HfTi2Ir3 (space group P4/mmm) by r2SCAN => field gradient's asymmetry (Hf) 0.00, field gradient Vzz (Ti) 0.96 ×10²¹ V/m², field gradient's asymmetry (Ti) 0.00
Cd2BeO3 (space group Cmc2_1) by r2SCAN => switching barrier upper bound 74.5 meV/atom, polar well depth upper bound 74.5 meV/atom, non-polar reference's energy above the crystal 74.5 meV/atom
In2AlN3 (space group Imm2) by r²SCAN+rVV10 => volume 13.6 Å³ per atom
Fe8NiRh7 (space group Pm-3m), (110) face by r2SCAN => surface energy 2.03 J/m²
Co2RhSi (space group P2_1/m) by r2SCAN => net magnetic moment 0.81 μB per atom
Pt3CuAg2 (space group P-3m1) by r2SCAN => reflectance (450 nm) 55 %, reflectance (550 nm) 61 %, reflectance (633 nm) 66 %, reflectance (650 nm) 67 %
non-crystalline Hf2Si2N2O5, osmium-on-hafnium substitution by HSE06 (remark: this method missed its lab check in oxides; a learned potential made the glass) => standard deviation over sites of the vertical level above valence band (charge -2 to -1) 0.38 eV
Li6AsBi (space group P-6m2) by r2SCAN => elastic Debye temperature 324.3 K